Simulation summary

r²SCAN run on calcium silicide (Ca₈Si₁₁) (Imm2, No. 44) finished: enthalpy of formation = -0.5 eV atom⁻¹
vdW-DF2 run on La₄Ga₂Si₅Ge (C2, No. 5) (remark: doubtful: it includes the strain energy of another functional's geometry) finished: enthalpy of formation = -0.5 eV atom⁻¹
GGA-PBEsol run on CuAgGa₄As₂S₄ (C222, No. 21) finished: enthalpy of formation = -0.4 eV atom⁻¹
GGA-PBEsol run on barium nickel platinum oxide (Ba₂NiPtO₆) (P3m1, No. 156) finished: enthalpy of formation = -1.7 eV atom⁻¹
r²SCAN+rVV10 run on cesium scandium hafnium selenide (Cs₂Sc₂HfSe₆) (C2/m, No. 12) finished: enthalpy of formation = -1.8 eV atom⁻¹
r²SCAN run on strontium zinc plutonium oxide (SrZnPuO₅) (C2/c, No. 15) finished: enthalpy of formation = -2.6 eV atom⁻¹
r²SCAN run on Sr-Ir-Zn compound SrIr₃Zn₂ (P6/mmm, No. 191) finished: enthalpy of formation = -0.3 eV atom⁻¹
r²SCAN+U run on Co0.75Mg0.25F2 (P42/mnm), random alloy finished: enthalpy of formation = -2.7 eV atom⁻¹
r²SCAN run on La-Co-In compound La₈Co₂In₃ (Pmn2₁, No. 31) finished: enthalpy of formation = -0.4 eV atom⁻¹
rVV10 run on BaLa2In2S7 (Pbam) finished: enthalpy of formation = -1.6 eV atom⁻¹
r²SCAN run on Mg-Ni-Ga compound Mg₂Ni₃Ga₄ (Fmmm, No. 69) finished: enthalpy of formation = -0.3 eV atom⁻¹
SevenNet-l3i5 (machine-learned potential) run on Sr-Mg-Pd compound SrMg₂Pd (R3m, No. 160) finished: enthalpy of formation = -0.4 eV atom⁻¹